Simulation summary

formula & space group & functional & result \\
\hline
TaPt$_{3}$Al$_{2}$ & P4/mmm, No. 123 & DFT (r2SCAN) & volume of the conventional unit cell (Z = 1) 89.58 Å³ \\
Ca$_{4}$Pd$_{4}$ZnAg & C2/m, No. 12 & hybrid DFT (HSE06) & cell volume V 440.6 Å³; number of formula units Z 2 \\
TiNi$_{2}$Al & Fm-3m, No. 225 & EAM (force field) & cell volume V 222.7 Å³; number of formula units Z 4 \\
FeNi2B3 & C2/m & DFT-PBE & conventional cell volume (Z = 4) 192.1 Å³ \\